Calculated properties

Li₂P₂Sr (I4/mmm, tetragonal) by HSE06 → calculated bandgap energy 0.6 eV
C₂H₆MnO₆ (P2₁/c, monoclinic) by r2SCAN+U+rVV10 → calculated bandgap energy 3.8 eV